* TiSiC2 [P63mc, no. 186]: DFT-PBEsol unit cell volume (Z = 2) 92.73 Å³, volume per atom 11.59 Å³
* MgAu2S2 [C222, no. 21]: r²SCAN+rVV10 unit cell volume (Z = 2) 224.7 Å³
* Au3N [Pm-3m, no. 221]: HISS unit cell volume 77.52 Å³, number of atoms in the cell 4
* SrRu2O6 [P-31m, no. 162]: DFT-r2SCAN unit cell volume 123.8 Å³, number of formula units Z 1
* RuCu2Al6 [I4/mmm]: DFT-PBEsol unit cell volume (Z = 2) 289.1 Å³, volume per atom 16.06 Å³
* cotunnite-type BaH2: DFT-r2SCAN unit cell volume 222.0 Å³, number of atoms in the cell 12
* TaNbCN [Cm, no. 8]: DFT-PBEsol unit cell volume (Z = 8) 346.8 Å³, volume per atom 10.84 Å³
* zinc-blende AlAs: DFT-r2SCAN unit cell volume 182.9 Å³, number of formula units Z 4
* LaBiO2Se [I4mm]: r²SCAN+D4 unit cell volume (Z = 2) 193.2 Å³, volume per atom 19.32 Å³
* ZrN2I4 [P-1, no. 2]: r²SCAN+rVV10 unit cell volume 246.3 Å³, number of formula units Z 1, volume per atom 35.18 Å³
* Si3Ge2Sn [I-4m2, no. 119]: vdW-DF3-opt2 unit cell volume 279.7 Å³, number of atoms in the cell 12
* K2TaNbO6 [P4/mmm, no. 123]: AM05 unit cell volume (10 atoms) 127.6 Å³, volume per atom 12.76 Å³
* NbTi3O8 [C2/m, no. 12]: DFT-r2SCAN unit cell volume 259.8 Å³, number of atoms in the cell 24
* CaAuSb [P63mc, no. 186]: DFT-r2SCAN unit cell volume (Z = 2) 151.6 Å³, volume per atom 25.27 Å³
* RhCu2Al4 [R-3m]: DFT-r2SCAN unit cell volume (hexagonal axes, Z = 3) 299.8 Å³
* TaNb5B8 [C2, no. 5]: DFT-HSE06 unit cell volume 288.7 Å³, number of atoms in the cell 28
* Ti3Ru3PtAu [P2/m]: DFT-r2SCAN unit cell volume (16 atoms) 239.7 Å³, volume per atom 14.98 Å³
* C5H4I2OS2 [C2/c, no. 15]: r²SCAN+D3(BJ)-ATM unit cell volume (Z = 4) 913.5 Å³
* KTi6O12 [C2/m, no. 12]: DFT-r2SCAN unit cell volume (Z = 2) 466.6 Å³
* AgLa2Zn3Al4 [P-4m2]: DFT-r2SCAN unit cell volume (Z = 1) 202.6 Å³
* NbPt3Al2 [P4/mmm]: DFT-PBEsol unit cell volume 88.55 Å³, number of atoms in the cell 6
* Ta2PtAl3 [R-3m, no. 166]: mBEEF unit cell volume (hexagonal axes, Z = 3) 272.1 Å³
* BaTeS3 [Pnma]: DFT-PBEsol unit cell volume (Z = 4) 537.5 Å³, volume per atom 26.88 Å³
* BaNiGa2 [Cmcm, no. 63]: DFT-r2SCAN unit cell volume (Z = 4) 350.9 Å³, volume per atom 21.93 Å³
* TaPt4 [I4/m]: HSEsol unit cell volume 151.4 Å³, number of atoms in the cell 10
* HfZrO4 [P-4m2]: WC unit cell volume 66.26 Å³, number of atoms in the cell 6
* K6Si2O7 [P21/c, no. 14]: DFT-r2SCAN unit cell volume 509.6 Å³, number of formula units Z 2
* BaZn2Sn [R-3m]: WC unit cell volume (hexagonal axes) 314.2 Å³, number of atoms in the cell 12
* InAl3P2SbAs [Amm2, no. 38]: DFT-PBEsol unit cell volume 387.6 Å³, number of atoms in the cell 16
* PbGe3 [I-42d, no. 122]: DFT-r2SCAN unit cell volume (Z = 4) 431.5 Å³
* K2Cd(CN)4 [Fd-3m, no. 227]: BLYP unit cell volume 2306 Å³, number of atoms in the cell 88, volume per atom 26.20 Å³
* Zn2Hg2SeTe3 [Cm, no. 8]: DFT-r2SCAN unit cell volume (16 atoms) 487.2 Å³, volume per atom 30.45 Å³